Simulation summary

Crystal	Space group	Case	Functional	Remark	Formation energy per atom [eV atom⁻¹]	expt.
GeScBiS2Te2	Imm2	3 + 3 superlattice	r2SCAN meta-GGA	-	-0.64	-
MgB₄	Pnma, no. 62	-	PET-OMATPES (a learned potential that was trained on r²SCAN), at its own relaxed structure and not DFT's	-	-0.15	formation enthalpy -105.02 kJ/mol (powder, 298.15 K, equilibrium pressure)
Zr3Ga5	Cmcm	-	r2SCAN meta-GGA	-	-0.67	-
HfGe₂O₆	C2/c, no. 15	-	r2SCAN meta-GGA	-	-2.43	-
La₂Te₃	R3̄c, no. 167	-	AM05	doubtful: it includes the strain energy of another functional's geometry	-1.45	La2Te3 (I-43d): formation enthalpy -784.9 kJ/mol
Sr₂Ca₂As₂O	I4/mmm, no. 139	-	r²SCAN+rVV10	-	-2.01	-
Sr₅(BO₃)₃Cl	C222₁, no. 20	-	r2SCAN meta-GGA	-	-3.08	-
Sn3Ge5Pb6	Cm	-	DFT-LDA	doubtful: it includes the strain energy of another functional's geometry	0.20	-
K₃Ca₂PdO₆	C2/m, no. 12	-	r2SCAN meta-GGA	-	-1.79	-
La₂MgSn₈	P4/mmm, no. 123	-	r2SCAN meta-GGA	-	-0.38	-
Cs₂NaAu₂	C2/c, no. 15	-	r2SCAN meta-GGA	-	-0.28	-
Ag₂HgOCl₂	Cmc2₁, no. 36	-	r2SCAN meta-GGA	-	-0.53	-